formula & space group & theory & result \\
\hline
monoclinic ordered Ba3AsSe0.5S0.5 & P21/c, no. 14 & r2SCAN+rVV10 & electron effective mass me* at 15° from c 2.8 m₀; electron effective mass m* along a direction tilted 15° from the reciprocal axis a* 6.8 m₀; electron effective mass along the b axis 7.1 m₀ \\
triclinic C12H8AgF3N2O4S & P-1, no. 2 & r2SCAN+rVV10 & electron effective mass me* at 3° to [10−1] 3.5 m₀; electron effective mass me* at 6° to [101] 33 m₀ \\
monoclinic Rb4Ba2SnP4 & Cc, no. 9 & r2SCAN+rVV10 & electron effective mass m* along a direction tilted 10° from the reciprocal axis a* 0.27 m₀; electron effective mass along the b axis 0.31 m₀; electron effective mass me* at 10° from c 0.38 m₀ \\
CaZr(BO3)2 & R-3 & DFT (r2SCAN) & electron effective mass in the ab plane 1.9 m₀; electron effective mass along [001] 3.4 m₀ \\
monoclinic BaMoO4 & P21/m, no. 11 & DFT (r2SCAN) & electron effective mass along the b axis 4.2 m₀; electron effective mass m* along a direction tilted 27° from the reciprocal axis a* 10 m₀; electron effective mass me* at 3° to [10−1] 14 m₀ \\
hexagonal Cu2U3Se7 & P63, no. 173 & DFT (r2SCAN) & electron effective mass in the ab plane 8.8 m₀; electron effective mass along [001] 5.9 m₀ \\
tetragonal CdNpMoO6 & P42nm, no. 102 & DFT (r2SCAN) & electron effective mass in the ab plane 8.0 m₀; electron effective mass along [001] 1.4 m₀ \\
monoclinic Li2PuSe3 & C2/m, no. 12 & DFT (r2SCAN) & effective electron mass in the a direction 6.1 m₀; electron effective mass along the b axis 22 m₀ \\
rhombohedral SrGa2Br6 & R3, no. 146 & r2SCAN+rVV10 & electron effective mass in the ab plane 0.85 m₀; electron effective mass along [001] 3.5 m₀ \\
Li5HF4 & R-3m & DFT (r2SCAN) & electron effective mass in the ab plane 0.50 m₀ \\
K6CoS4 & P63mc & r2SCAN+rVV10 & electron effective mass in the ab plane 2.9 m₀; electron effective mass along [001] 1.3 m₀ \\
monoclinic C6H4CuN2O10 & C2/c, no. 15 & r2SCAN+rVV10 & electron effective mass me* at 27° from the (001) normal 3.5 m₀; electron effective mass along the b axis 26 m₀; electron effective mass me* at 5° to [10−1] 30 m₀ \\
trigonal TlCdTeCl & P3m1, no. 156 & r2SCAN+rVV10 & electron effective mass in the ab plane 0.16 m₀; electron effective mass along [001] 1.6 m₀ \\
monoclinic Y3Si3O10F & P21/c, no. 14 & DFT (r2SCAN) & electron effective mass along the b axis 0.65 m₀; electron effective mass me* at 18° from the (001) normal 0.68 m₀; electron effective mass in a direction tilted 18 degrees from the a axis 0.75 m₀ \\
trigonal Cs3PbMn2Br9 & P-3m1, no. 164 & r2SCAN+U+rVV10 & electron effective mass in the ab plane 0.35 m₀; electron effective mass along [001] 0.55 m₀ \\
monoclinic C5H8O4 & C2/c, no. 15 & r2SCAN+rVV10 & electron effective mass in a direction tilted 2 degrees from the a axis 4.3 m₀; electron effective mass along the b axis 5.3 m₀; electron effective mass me* at 2° from the (001) normal 24 m₀ \\
tetragonal YPS4 & I41/acd, no. 142 & DFT (r2SCAN) & electron effective mass in the ab plane 2.1 m₀; electron effective mass along [001] 1.5 m₀ \\
monoclinic Li3Er2ScSe6 & C2/m, no. 12 & DFT (r2SCAN) & electron effective mass along the b axis 0.46 m₀; electron effective mass in a direction tilted 10 degrees from the a axis 0.50 m₀; electron effective mass me* at 10° from the (001) normal 0.70 m₀ \\
Rb2SiSeS2 & C2/m & r2SCAN+rVV10 & electron effective mass me* at 20° to [101] 0.66 m₀; electron effective mass along the b axis 0.82 m₀; electron effective mass me* at 2° to [10−1] 2.4 m₀ \\
Tl3Mg2F7 & I4/mmm & DFT (r2SCAN) & electron effective mass in the ab plane 0.53 m₀; electron effective mass along [001] 3.4 m₀ \\
monoclinic ordered ZnTe0.5Se0.5 & Cm, no. 8 & r2SCAN+rVV10 & electron effective mass me* at 33° from the (001) normal 0.13 m₀; electron effective mass along the b axis 0.13 m₀; electron effective mass in a direction tilted 33 degrees from the a axis 0.13 m₀ \\
triclinic C20H26N4O6 & P-1, no. 2 & r2SCAN+rVV10 & effective electron mass along a direction 5° from [010] 1.1 m₀; electron effective mass in a direction tilted 6 degrees from the a axis 10 m₀ \\
CsAlSiO4 & Pna21 & DFT (r2SCAN) & electron effective mass along the b axis 0.43 m₀; electron effective mass along [001] 0.44 m₀; effective electron mass in the a direction 0.46 m₀ \\
monoclinic NaTm(CO3)2 & C2/c, no. 15 & DFT (r2SCAN) & electron effective mass along the b axis 0.97 m₀; electron effective mass me* at 19° to [101] 1.0 m₀; electron effective mass me* at 14° to [10−1] 1.6 m₀ \\
K2TiCl4F & P4/mmm & r2SCAN+U+rVV10 & electron effective mass along [001] 3.4 m₀ \\
monoclinic Tm(SeO3)F & P21/c, no. 14 & DFT (r2SCAN) & electron effective mass m* along a direction tilted 9° from the reciprocal axis a* 1.0 m₀; electron effective mass along the b axis 1.7 m₀; electron effective mass me* at 9° from c 3.5 m₀ \\
orthorhombic Cs2TiO(P2O7) & Pnma, no. 62 & DFT (r2SCAN) & electron effective mass along [001] 6.7 m₀; electron effective mass along the b axis 8.1 m₀ \\
monoclinic Ba5P8 & C2/m, no. 12 & r2SCAN+rVV10 & electron effective mass me* at 12° to [101] 0.37 m₀; electron effective mass me* at 17° to [10−1] 0.81 m₀; electron effective mass along the b axis 0.93 m₀ \\
tetragonal LaAlO3 & I4/mcm, no. 140 & DFT (r2SCAN) & electron effective mass in the ab plane 0.63 m₀; electron effective mass along [001] 0.54 m₀ \\
LaGdZr2O7 & Imma & DFT (r2SCAN) & electron effective mass along the b axis 0.94 m₀; electron effective mass along [001] 1.0 m₀; effective electron mass in the a direction 1.1 m₀ \\
GdCuO2 & R-3m & DFT (r2SCAN) & electron effective mass in the ab plane 0.77 m₀; electron effective mass along [001] 2.0 m₀ \\
orthorhombic BaRhH3 & C2221, no. 20 & DFT (r2SCAN) & effective electron mass in the a direction 0.18 m₀; electron effective mass along [001] 0.42 m₀; electron effective mass along the b axis 2.7 m₀ \\